DFT results

1. ZnO (space group P3m1), +3.6% biaxial strain in the (0001) plane, other dimensions held: M08-HX computed band gap 5.6 eV [lab value: unstrained ZnO (phase not stated): band gap 3.37 eV (bulk literature value)]
2. Mo₂WO₆ (space group P4₂/mnm, #136): Boltzmann equation in the hybrid HSE06 coherence fraction κ_C/κ_L at 300 K (HSE06, BTE) 7.78 %, mean relative phonon linewidth at 300 K (BTE, HSE06) 2.30 %
3. Ir₇Rh₂Y₃ (space group R3̄m, #166): r2SCAN worst-axis ρ_0λ 14.0 ×10⁻¹⁶ Ω m²
4. orthorhombic BeSiN2 (space group Pna21), +0.8% biaxial strain in the (001) plane: HSE06 computed band gap 6.5 eV
5. AgPtRu (space group P4/nmm, #129): r2SCAN bare intraband plasma frequency ħω_p 6.45 eV, minimum unscreened plasma energy over polarizations 4.15 eV, plasmonic quality factor −ε_1/ε_2 at 633 nm 0.68, α_s (opaque sample) 24 %, visible light transmission (VLT) through a 10 nm film 13 %, width of the energy range where the principal components of Re ε differ in sign 0.00 eV
6. SnNi₉Zr₂ (space group P4/mmm, #123): r2SCAN Zr 4d orbital occupancy per atom 3.3, occupied Zr 4d band centre relative to E_F -3.26 eV, Ni 3d orbital occupancy per atom 8.9, occupied Ni 3d band centre relative to E_F -2.08 eV, Sn 5s orbital occupancy per atom 1.5, occupied Sn 5s band centre relative to E_F -8.78 eV
7. Fe₄O₅F₃ (space group P1̄, #2): r²SCAN+U nearest-neighbour Fe–O distance 1.85 Å, nearest-neighbour Fe–F distance 1.99 Å
8. MoYN₃ (space group Ama2, #40): r²SCAN + spin-orbit coupling (remark: The undoped crystal's own electrons and holes change the coefficient by 10 μV/K or more up to 10¹⁸ per cm³ at 900 K, and the second set's often at heavier doping and lower temperature too. Those values hang on the gap, and on giving electrons and holes the same relaxation time. r2SCAN usually makes a gap too narrow. HSE06 gives these bands a gap of 1.98 eV) Seebeck coefficient along a at zero doping and T = 600 K 224 uV/K, Seebeck coefficient along a at zero doping and T = 900 K 144 uV/K, undoped b-axis Seebeck coefficient at 600 K 1085 uV/K, undoped b-axis Seebeck coefficient at 900 K 681 uV/K, Seebeck coefficient along c at zero doping and T = 600 K -1106 uV/K, Seebeck coefficient along c at zero doping and T = 900 K -778 uV/K